tetragonal Ti2Zn5Sn (space group P4/mmm, no. 123) / r²SCAN / total magnetic moment per formula unit: 0.00 μB
rhombohedral Tl3Fe5O10 (space group R3, no. 146) / r2SCAN+U / total magnetic moment per formula unit: 5.00 μB
hexagonal Gd2O3 (space group P-3m1, no. 164) / r²SCAN (remark: other calculations of this phase find no net moment) / total magnetic moment per formula unit: 14.0 μB
orthorhombic Mn2IrCu (space group Pmmm, no. 47) / PBE / total magnetic moment per formula unit: 0.00 μB
SrCaNCl (space group R3m) / r2SCAN+rVV10 / total magnetic moment per formula unit: 0.00 μB
monoclinic CuInO(AsO4) (space group P21/c, no. 14) / r2SCAN+rVV10 / total magnetic moment per formula unit: 0.00 μB
monoclinic H2V2O5 (space group C2/m, no. 12) / OFR2 / total magnetic moment per formula unit: 2.00 μB
orthorhombic PtCo4Ni3 (space group Pmm2, no. 25) / BLYP (remark: another spin order may be lower) / total magnetic moment per formula unit: 8.92 μB
LiScVO4 (space group Imma) / r2SCAN+U / total magnetic moment per formula unit: 0.00 μB
orthorhombic CaMnAlO4 (space group Pnma, no. 62) / r²SCAN (remark: the magnetic order is undecided) / total magnetic moment per formula unit: 4.00 μB
orthorhombic LiGeBO4 (space group I212121, no. 24) / r²SCAN / total magnetic moment per formula unit: 0.00 μB
Cs2NaLuCl6 double perovskite (space group Fm-3m) / r²SCAN / total magnetic moment per formula unit: 0.00 μB
Ti2MnIr2AuAl2 (space group P-4m2) / r²SCAN / total magnetic moment per formula unit: 0.00 μB
monoclinic PbCuPdF6 (space group C2, no. 5) / r2SCAN+U / total magnetic moment per formula unit: 1.00 μB
trigonal Ir2CoPtSi2 (space group P3m1, no. 156) / r²SCAN (remark: another spin order may be lower) / total magnetic moment per formula unit: 1.33 μB
tetragonal La5Ir3 (space group I-4, no. 82) / r²SCAN / total magnetic moment per formula unit: 0.00 μB
tetragonal Ba2MnO4 (space group I4/mmm, no. 139) / r²SCAN / total magnetic moment per formula unit: 0.00 μB
orthorhombic La6BO6N3 (space group Cmc21, no. 36) / r²SCAN / total magnetic moment per formula unit: 0.00 μB
orthorhombic Cs3CoS3 (space group Cmcm, no. 63) / r²SCAN / total magnetic moment per formula unit: 0.00 μB
orthorhombic Pt2ZnGa2Ge (space group Pnma, no. 62) / revTPSS / total magnetic moment per formula unit: 0.00 μB
tetragonal VNb2Pt (space group P42/mmc, no. 131) / rSCAN (remark: other calculations of this phase find no net moment) / total magnetic moment per formula unit: 0.93 μB
K2CeAcSe4 (space group P2/m) / r2SCAN+rVV10 / total magnetic moment per formula unit: 0.00 μB
Hf3C2As2 (space group R-3m) / PBEsol / total magnetic moment per formula unit: 0.00 μB
cubic CoLi7 (space group Fm-3m, no. 225) / HSE06 (remark: not the ground state) / total magnetic moment per formula unit: 1.91 μB